1. GaB3N4 (space group P-43m): PBEsol hardness (Vickers, empirical estimate) 36.22 GPa, v_L (polycrystal) 11.75 km s⁻¹, polycrystalline shear wave velocity 7.216 km s⁻¹, Debye temperature from elastic constants 1232 K